First-principles data

compound  space group  theory  result
TiAl3-type VPd3  -  PBEsol+DMFT  electronic specific heat coefficient 15.892 mJ/(mol K²)
cubic Cu3CrS4  P-43m, #215  r2SCAN  vibrational entropy at 50 K 24.8 J/(mol K); vibrational entropy at 100 K 73.6 J/(mol K); vibrational entropy at 200 K 164.0 J/(mol K); vibrational entropy at 298 K 231.2 J/(mol K); vibrational entropy at 600 K 362.4 J/(mol K); vibrational entropy at 1000 K 462.4 J/(mol K)
Ca5Sb2Te2  Cmce  r2SCAN+rVV10  constant-volume heat capacity (Cv, 50 K) 92.7 J/(mol K); constant-volume heat capacity (Cv, 100 K) 167.4 J/(mol K); constant-volume heat capacity (Cv, 200 K) 207.0 J/(mol K); constant-volume heat capacity (Cv, 298 K) 216.0 J/(mol K); constant-volume heat capacity (Cv, 600 K) 222.3 J/(mol K); constant-volume heat capacity (Cv, 1000 K) 224.1 J/(mol K)
trigonal TaNbW2Co8  P3m1, #156  PBEsol+DMFT  electronic specific heat coefficient 57.04 mJ/(mol K²)